Calculated properties

HSE06 hybrid DFT predicts that Rb3MnSc3S8 (space group R-3m, #166) has a calculated band gap of 1.09 eV.
EV93 predicts that TaNi6Sn (space group P4/mmm, #123) (biaxial ε∥ = +1%, (110) plane) has a calculated band gap of 0.00 eV.
DFT (PBEsol) predicts that ScNiAl2 (space group Cmcm, #63) has a calculated band gap of 0.00 eV.
r2SCAN meta-GGA predicts that the (11-20) surface of RhPd2In6 (space group P-3m1) (6.7 Å film) has a calculated band gap of 0.00 eV.
HSE06 hybrid DFT predicts that Mg2InNbN4 (space group I-42m, #121) has a calculated band gap of 3.15 eV.
HSE06 hybrid DFT gives Cs2Pb2Po(CO3)F2 (space group P3m1, #156) a calculated band gap of 1.59 eV.
HSE06 hybrid DFT predicts that CuSc4AlTe8 (space group P-42m, #111) has a calculated band gap of 1.60 eV.
HSE06 hybrid DFT gives MoOF (space group P3m1) a calculated band gap of 3.04 eV.
r²SCAN+rVV10 predicts that C14H14Cl2N2O4Zn (space group C2/c, #15) has a calculated band gap of 3.31 eV.
r²SCAN+D4 predicts that AgAuCuSbSe4 (space group I-4) has a calculated band gap of 0.00 eV.
r2SCAN meta-GGA predicts that BiPtTe (space group P213, #198) has a calculated band gap of 0.00 eV. When BiPtTe (pyrite type) is measured, the band gap is 0 eV (a metal, no gap).
HSE06 hybrid DFT predicts that Cu4Ge3SiO12 (space group Pmm2, #25) has a calculated band gap of 4.11 eV.